Simulation summary

With HSE06, we obtain for TiRh4Zn2Ge (space group P4/mmm) a calculated E_gap of 0.00 eV.